Calculated properties

Formula, Symmetry, Case, Method, Remark, Seebeck coefficient at 600 K (doping 1e+18 per cm³) [μV/K], Seebeck coefficient at 600 K (doping 1e+19 per cm³) [μV/K], Seebeck coefficient at 600 K (doping 1e+20 per cm³) [μV/K], Seebeck coefficient at 600 K (doping 1e+21 per cm³) [μV/K]
TaB, Cmcm, electron transport, r²SCAN with spin–orbit coupling, "The undoped crystal's own electrons and holes change the coefficient by 10 μV/K or more up to 10²¹ per cm³ at 300 K, up to 10²¹ at 600 K and up to 10²¹ at 900 K, and the second set's often at heavier doping and lower temperature too. Those values hang on the overlap, and on giving electrons and holes the same relaxation time. r2SCAN can close a real gap. HSE06 gives these bands no gap", -25, -25, -25, -23